Calculated properties

Formula, Space group, Method, Density [g/cm³]
Y₂W₂O₇, C2/m, r²SCAN+U, 7.98